Calculated properties

PBEsol run on Ti₂HfCN₂ (I4/mmm) finished: unit-cell volume (12 atoms) = 124.3 Å³
r2SCAN run on fluorite cadmium(II) fluoride finished: unit cell volume (12 atoms) = 156.5 Å³
r²SCAN+rVV10 run on Na2Hg2CdS4 (Pbcn) finished: unit cell volume (36 atoms) = 819.4 Å³, volume per atom = 22.76 Å³
GFN1-xTB (tight binding) run on Al₅GaNP₂As₃ (Cm) finished: cell volume V = 481.9 Å³, number of atoms in the cell = 24